First-principles data

With GGA-PBEsol, we obtain for YPtAl [P-62m] a unit cell volume (9 atoms) of 173.4 Å³. With r²SCAN, we obtain for trigonal LiSrAlF6 [P-31c, trigonal] a unit cell volume of 228.2 Å³, a number of formula units Z of 2 and a volume per atom of 12.68 Å³. With B3LYP, we obtain for hexagonal Be [P63/mmc, hexagonal] a unit cell volume (2 atoms) of 15.70 Å³. Calculations on LaLuV2O8 [I-4m2] with rMS-RPBEl yield a unit cell volume of 344.8 Å³, a number of formula units Z of 2 and a volume per atom of 14.37 Å³. With r2SCAN+rVV10, we obtain for monoclinic SrYAlSe4 [P21/m, monoclinic] a unit cell volume of 368.8 Å³, a number of formula units Z of 2 and a volume per atom of 26.34 Å³. With SevenNet-0 (machine-learned potential), we obtain for In5PAs4 [I-4] a unit cell volume of 576.9 Å³, a number of atoms in the cell of 20 and a volume per atom of 28.85 Å³. With HSEsol, we obtain for orthorhombic Ta2Nb3 [Fmmm, orthorhombic] a unit cell volume of 351.3 Å³ and a number of formula units Z of 4. Calculations on orthorhombic InAlSn [Pmma, orthorhombic] with r²SCAN yield a unit cell volume of 1124 Å³ and a number of atoms in the cell of 48. Calculations on La2MgNiO5 [C2/c] with r2SCAN+U yield a unit cell volume (Z = 4) of 458.3 Å³ and a volume per atom of 12.73 Å³. Calculations on rhombohedral Hg2SSe [R-3m, rhombohedral] with MACE-MPA-0 (machine-learned potential) yield a unit cell volume (hexagonal axes) of 279.1 Å³ and a number of formula units Z of 3. Calculations on tetragonal SrN2 [I4/mmm, tetragonal] with GGA-PBEsol yield a unit cell volume of 88.30 Å³, a number of formula units Z of 2 and a volume per atom of 14.72 Å³. With MACE-MPA-0 (machine-learned potential), we obtain for Sr2PbO4-type Cd2SnO4 a unit cell volume (Z = 2) of 184.8 Å³. Calculations on tetragonal K2MgGeSe4 [I-42m, tetragonal] with r²SCAN yield a unit cell volume (Z = 2) of 434.1 Å³. With SCAN, we obtain for PbGeO4 [Cmmm] a unit cell volume of 139.3 Å³ and a number of formula units Z of 2. Calculations on tetragonal ScTiPt2 [P4/mmm, tetragonal] with PET-OMat-S (machine-learned potential) yield a unit cell volume of 68.72 Å³ and a number of atoms in the cell of 4. Calculations on hexagonal Cu2SbTe [P-6m2, hexagonal] with HSE yield a unit cell volume of 80.35 Å³ and a number of atoms in the cell of 4. Calculations on In3AlN2Sb2 [Pm] with GGA-PBEsol yield a unit cell volume of 161.1 Å³ and a number of formula units Z of 1. Calculations on monoclinic Ca2RuIrO6 [C2/m, monoclinic] with r²SCAN yield a unit cell volume (Z = 2) of 224.4 Å³. With GFN1-xTB (tight binding), we obtain for hexagonal GaN [P-6m2, hexagonal] a unit cell volume of 23.40 Å³ and a number of atoms in the cell of 2. Calculations on Sn2CuIn [P4/mmm] with r²SCAN yield a unit cell volume (Z = 1) of 90.68 Å³ and a volume per atom of 22.67 Å³. With SevenNet-l3i5 (machine-learned potential), we obtain for defect chalcopyrite ZnGa2S4 a unit cell volume (Z = 2) of 302.3 Å³. Calculations on rhombohedral MnScAlO4 [R3m, rhombohedral] with r2SCAN+U yield a unit cell volume (hexagonal axes) of 234.2 Å³, a number of formula units Z of 3 and a volume per atom of 11.15 Å³. Calculations on Ca4As3 [Pbam] with r2SCAN+rVV10 yield a unit cell volume of 1427 Å³, a number of formula units Z of 8 and a volume per atom of 25.49 Å³. With SevenNet-0 (machine-learned potential), we obtain for monoclinic Co2NiSi3P6 [C2, monoclinic] (remark: doubtful: it relaxed to a cell whose proportions differ from the given one's by over 8%) a unit cell volume of 390.2 Å³ and a number of atoms in the cell of 24.